{"formula": "radium scandium oxide (RaSc2O4)", "sg": "P21", "xc": "r2SCAN meta-GGA", "hole self-trapping energy [eV]": 0.73, "depth of the self-trapped hole's level [eV]": 1.82}
{"formula": "Ag4SiO4", "sg": "P42/n", "xc": "r2SCAN meta-GGA", "remark": "no self-trapped carrier was found", "hole self-trapping energy [eV]": 0.00}